{"compound": "AuSb5", "space_group": "#12", "method": "r2SCAN+rVV10", "R(450 nm) [%]": 84, "R(550 nm) [%]": 86, "R(633 nm) [%]": 86, "R(650 nm) [%]": 87}
{"compound": "U2Ru3Be", "space_group": "#166", "method": "r²SCAN", "interband contribution to ε_2 at 3 eV": 25, "interband contribution to ε_2 at 5 eV": 12}
{"compound": "K2UBr5", "space_group": "#62", "method": "r2SCAN+U", "net magnetization [T]": 0.13}
{"compound": "Y5Au2", "space_group": "#15", "system": "(201) slab", "method": "r²SCAN", "work function φ [eV]": 3.22}